Calculated properties

Compound & Symmetry & Method & Field gradient Vzz (Cr) [×10²¹ V/m²] & Field gradient's asymmetry (Cr) & Quadrupole coupling size (Cr) [MHz] & Highest NQR line (Cr) [MHz] \\
\hline
Rb3CrPu2Te6 & C2/m, no. 12 & r2SCAN+rVV10 & -0.39 & 0.91 & 1.40 & 0.792 \\